Within r2SCAN+rVV10 with HSE06 band edges, interstitial tellurium (Te_i) in Mg2TeS (#156) is found to have a (+2/+1) CTL above the VBM of 0.00 eV, a (+2/+1) CTL below the CBM of 2.40 eV, a (+1/0) CTL above the VBM of 0.05 eV and a (+1/0) CTL below the CBM of 2.35 eV.

Ge on In's site in CuInGeSe4 (I-4) was studied in r2SCAN+rVV10 with HSE06 band edges, where its (+1/0) CTL above the VBM equals 1.22 eV, its (+1/0) CTL below the CBM equals 0.52 eV, its (0/-1) CTL above the VBM equals 1.40 eV and its (0/-1) CTL below the CBM equals 0.34 eV.

Aluminum-site gallium (Ga_Al) in corundum (Al2O3) was studied in PBE0, where its (+1/0) CTL above the VBM equals 0.54 eV.

Within r2SCAN+rVV10 with HSE06 band edges, N on S's site in YSbS3 (P21/m) (site 2e at 0.46 0.25 0.33) is found to have a (+2/+1) CTL above the VBM of 0.13 eV, a (+2/+1) CTL below the CBM of 1.25 eV, a (+1/-1) CTL above the VBM of 0.30 eV and a (+1/-1) CTL below the CBM of 1.08 eV.

Copper-site magnesium (Mg_Cu) in Cu2CdSnTe4 (#121) was studied in HSE, where its (+1/0) CTL above the VBM equals 0.69 eV and its (+1/0) CTL below the CBM equals 0.02 eV.

Within HSE, interstitial selenium (Se_i) in HgZnSe2 (#33) is found to have a (+2/+1) CTL above the VBM of 0.31 eV, a (+2/+1) CTL below the CBM of 0.76 eV, a (+1/0) CTL above the VBM of 0.39 eV and a (+1/0) CTL below the CBM of 0.68 eV.

Within r2SCAN with HSE06 band edges, interstitial Ga in Ga3AlN4 (Pm) (remark: further charges may be stable) is found to have a (+3/+1) CTL above the VBM of 2.12 eV, a (+3/+1) CTL below the CBM of 1.60 eV, a (+1/0) CTL above the VBM of 3.68 eV and a (+1/0) CTL below the CBM of 0.04 eV.

A vacant germanium site (Vac_Ge) in Li2SrGeS4 (#121) was studied in r2SCAN with HSE06 band edges (remark: further charges may be stable), where its (+2/0) CTL above the VBM equals 1.55 eV, its (+2/0) CTL below the CBM equals 1.69 eV, its (0/-2) CTL above the VBM equals 1.56 eV, its (0/-2) CTL below the CBM equals 1.69 eV, its (-2/-4) CTL above the VBM equals 2.89 eV and its (-2/-4) CTL below the CBM equals 0.36 eV.

Tin-site chromium (Cr_Sn) in In4Sn3O12 (#1) (site 1a: 0.4 0.69 0.86) was studied in r2SCAN with HSE06 band edges, where its (+2/+1) CTL above the VBM equals 1.40 eV, its (+2/+1) CTL below the CBM equals 1.34 eV, its (+1/0) CTL above the VBM equals 1.81 eV, its (+1/0) CTL below the CBM equals 0.93 eV, its (0/-1) CTL above the VBM equals 2.43 eV and its (0/-1) CTL below the CBM equals 0.32 eV.

Within r2SCAN+rVV10 with HSE06 band edges, Ge on Pd's site in PdGeO4 (C2/m) is found to have a (+1/0) CTL above the VBM of 0.05 eV and a (+1/0) CTL below the CBM of 3.06 eV.

Within HSE, a hafnium–aluminum defect pair (Hf_Ge–Al_Ge) in α-quartz GeO2 (#152) (remark: the host may rearrange around Al_Ge–Hf_Ge(+1)) is found to have a (+1/0) CTL above the VBM of 0.46 eV and a (+1/0) CTL below the CBM of 5.00 eV.

Within HSE, nitrogen-site sulfur (S_N) in SrTiN2 (#129) (2c site (0.25, 0.25, 0.68)) (remark: further charges may be stable) is found to have a (+1/0) CTL above the VBM of 1.96 eV and a (+1/0) CTL below the CBM of 0.00 eV.

A hydrogen–silicon defect pair (H_i–Si_Y) in cubic Y2O3 (#206) was studied in HSE (remark: Si_Y–H_i(-2) has rearranged away from the named sites), where its (0/-2) CTL above the VBM equals 4.88 eV and its (0/-2) CTL below the CBM equals 0.78 eV.

Interstitial Li in MgO (Fm-3m) was studied in HSE, where its (+1/0) CTL above the VBM equals 6.49 eV and its (+1/0) CTL below the CBM equals 0.05 eV.

Within r2SCAN with HSE06 band edges, a nitrogen antisite on the oxygen site (N_O) in La3BO3N2 (#62) (4c site (0.4, 0.25, 0.42)) is found to have a (0/-1) CTL above the VBM of 0.76 eV and a (0/-1) CTL below the CBM of 1.39 eV.

Within r2SCAN with HSE06 band edges, interstitial oxygen (O_i) in In2Ti2O7 (#12) (remark: further charges may be stable) is found to have a (+2/+1) CTL above the VBM of 0.84 eV, a (+2/+1) CTL below the CBM of 4.02 eV, a (+1/0) CTL above the VBM of 1.16 eV, a (+1/0) CTL below the CBM of 3.70 eV, a (0/-2) CTL above the VBM of 2.68 eV and a (0/-2) CTL below the CBM of 2.19 eV.